DFT results

Compound	Space group	Method	Remark	Result
Ca₃Al₂Te₆ (calcium aluminum telluride)	R3, no. 146	DFT (r2SCAN)	-	unit-cell volume (hexagonal axes, Z = 3) 1268 Å³; volume per atom 38.43 Å³
BSe	R3̄m, no. 166	rVV10	-	unit-cell volume (hexagonal axes, Z = 6) 199.9 Å³
intermetallic ScCu₅Zn₂	P4/mmm, no. 123	DFT (r2SCAN)	-	unit-cell volume (Z = 1) 106.2 Å³
BaPd5	P6/mmm	MACE-MPA-0 (machine-learned potential)	-	unit-cell volume (Z = 1) 121.0 Å³
SrAgBi	P63mc	mBEEF	doubtful: it relaxed to a cell whose proportions differ from the given one's by over 8%	unit-cell volume 183.3 Å³; number of formula units Z 2
Nd₂Co₄Sn₂Ge₃ (neodymium cobalt tin germanide)	Cmcm, no. 63	DFT (PBE)	-	unit-cell volume 819.7 Å³; number of formula units Z 4
ZrSe	P4/nmm	MACE-MPA-0 (machine-learned potential)	-	unit-cell volume (4 atoms) 86.44 Å³
InGaN₂ (indium gallium nitride)	P4/mmm, no. 123	GFN1-xTB (tight binding)	-	unit-cell volume 50.34 Å³; number of formula units Z 1
CaMg₂WO₆ (calcium magnesium tungsten oxide)	R3, no. 146	vdW-DF2	-	unit-cell volume (hexagonal axes, 30 atoms) 366.5 Å³; volume per atom 12.22 Å³
intermetallic MgScZr	I4mm, no. 107	PET-OMat-S (machine-learned potential)	-	unit-cell volume 140.6 Å³; number of formula units Z 2; volume per atom 23.44 Å³
PrPdIn	P-62m	r²SCAN+rVV10	-	unit-cell volume 209.1 Å³; number of atoms in the cell 9; volume per atom 23.23 Å³
Rh2O3(II)-type Fe₂O₃	-	r²SCAN+U	-	unit-cell volume (Z = 4) 197.2 Å³